According to r2SCAN meta-GGA, RhZn15 (P-6m2) has a Rh 4d contribution to N(EF) in states per eV per Rh atom of 0.35 and a Zn 3d contribution to N(EF) in states per eV per Zn atom of 0.005.